[HSE06 with independent particles, at long wavelengths] Zr(HPO3)2 (P-3m1), wavelength: 589: static refractive index (HSE06, independent-particle approximation) = 1.67, long-wavelength birefringence in the independent-particle approximation with HSE06 bands = 0.062